Calculations on Pnma Ca2SiO4(100) on Fm-3m RbBr(110) with r2SCAN+rVV10 with HSE06 band edges yield a band offset VBM(Ca₂SiO₄) − VBM(RbBr) of 0.445 eV and a band offset CBM(Ca₂SiO₄) − CBM(RbBr) of 1.01 eV.